| Formula | Theory | Result |
|---|---|---|
| coordination polymer AlY[Ir(CN)6]2 | PBE-D3 | stiffness under even strain 26.9 GPa; binding of H2O 51.3 kJ/mol; density 2.46 g/cm³ |
| LAU-type SiGeO4 with 12 CF2 bridges | PBE-D4 | stiffness under even strain 27.1 GPa; static permittivity 4.64; density 2.71 g/cm³ |